Cu4CdHgSn2Te8 in Amm2 by GGA-PBEsol → mean distance from Hg to its 4 nearest neighbours 2.819 Å